Simulation summary

Calculations on alpha-zinc silicate(11-20) surface with r2SCAN yield a surface energy γ of 1.13 J/m^2.

With r²SCAN+rVV10, we obtain for AgRhTe4 (P2/m) (remark: metallic, and in good metals electrons carry most of the heat) a B/G of 1.63, a longitudinal speed of sound of 3.19 km/s, a S-wave velocity V<sub>S</sub> of 1.85 km/s, a Debye sound velocity v<sub>D</sub> of 2.06 km/s, a T<sub>Debye</sub> of 206 K and an amorphous limit of the lattice thermal conductivity of 0.44 W m-1 K-1.

With r²SCAN with HSE06 band edges, we obtain for lithium on the calcium site (Li<sub>Ca</sub>) in Ca<sub>4</sub>GeP<sub>4</sub> (P4<sub>2</sub>/nmc) (in the growth regime where the defect forms most readily) (remark: further charges may be stable) an E<sub>f</sub>(q = +1, E<sub>F</sub> = E<sub>VBM</sub>) of 2.03 eV, an E<sub>f</sub>(q = 0, E<sub>F</sub> = E<sub>VBM</sub>) of 1.67 eV and an E<sub>f</sub>(q = -1, E<sub>F</sub> = E<sub>VBM</sub>) of 1.91 eV.

Calculations on a native gallium interstitial (Ga<sub>i</sub>) in ZnGa<sub>2</sub>Se<sub>4</sub> (zinc gallium selenide) (P-42m) (in the growth regime where the defect forms most readily) with r²SCAN with HSE06 band edges (remark: further charges may be stable) yield an E<sub>f</sub>(q = +1, E<sub>F</sub> = E<sub>VBM</sub>) of 1.06 eV.

With r2SCAN, we obtain for Zr5TaGe4 (P4/m) a σ<sub>abs</sub>/V for a small spherical nanoparticle in water at λ = 400–700 nm of 13 μm²/μm³ and a σ<sub>abs</sub>/V for a small spherical nanoparticle in water at λ = 700–1350 nm of 5.9 μm²/μm³.

Calculations on AlCrTaO<sub>6</sub>(100) surface (P4<sub>2</sub>nm) (outermost layer 3 O, subsurface AlCrTa, from the bulk band edges) with r2SCAN yield a surface IP of 6.68 eV.

With r²SCAN+rVV10, we obtain for amorphous Si<sub>0.68</sub>Ca<sub>0.25</sub>Zr<sub>0.07</sub>O<sub>1.622</sub>N<sub>0.085</sub> (remark: a learned potential made the glass; this method failed its lab check; its conductivities tend to be low) a harmonic (Allen-Feldman) thermal conductivity at 600 K of 0.940 W m-1 K-1.

Calculations on ZnTiF6 (Fm-3m) with r2SCAN yield a total (electronic + ionic) dielectric constant of 7.8.

With r2SCAN, we obtain for Tc<sub>8</sub>Rh (I4/mmm) a net magnetic moment μ of 0.00 μB/atom.

With r2SCAN, we obtain for U<sub>3</sub>Ru<sub>4</sub>Al<sub>12</sub> (P6<sub>3</sub>/mmc) a U 6d PDOS at E<sub>F</sub> (states/eV/U atom) of 0.45, a U 5f PDOS at E<sub>F</sub> (states/eV/U atom) of 1.26, a Ru 4d PDOS at E<sub>F</sub> (states/eV/Ru atom) of 0.34 and an Al 3p PDOS at E<sub>F</sub> (states/eV/Al atom) of 0.16.

With r2SCAN, we obtain for lanthanum on the indium site (La<sub>In</sub>) in amorphous In<sub>40</sub>O<sub>60</sub> (at.%) (mean over sites, Fermi level at the valence band's top, against double hcp La and tetragonal In) (remark: the same calculation in HSE06 failed its lab check; a learned potential made the glass) a formation energy of the defect with charge +1 of -4.29 eV and a formation energy of the defect with charge 0 of -4.24 eV.

Calculations on Rb<sub>4</sub>U<sub>3</sub>O<sub>10</sub> (Cmmm) with HSE06 yield a computed VBM–CBM gap of 2.82 eV.

Calculations on BiInSe2 (R3m) with HSE06 + spin-orbit coupling yield a S (undoped, τ ∝ 1/DOS, 300 K) of 10 μV/K, a S (undoped, τ ∝ 1/DOS, 600 K) of -28 μV/K and a S (undoped, τ ∝ 1/DOS, 900 K) of -37 μV/K.

With r2SCAN, we obtain for Zr5Ge4 (Pnma) a bulk modulus K of 129 GPa.

Calculations on Ba<sub>3</sub>BiFe<sub>2</sub>O<sub>8</sub> (P-3m1) with HSE06 yield a computed VBM–CBM gap of 1.49 eV.

With r²SCAN+rVV10, we obtain for MgGeAs<sub>2</sub>(110) with a trigonal La<sub>2</sub>O<sub>3</sub>(0001) overlayer a work of interfacial separation of 0.84 J/m^2, a closest atomic contact across the interface of 1.81 Å and an interfacial dipole energy of -1.06 eV.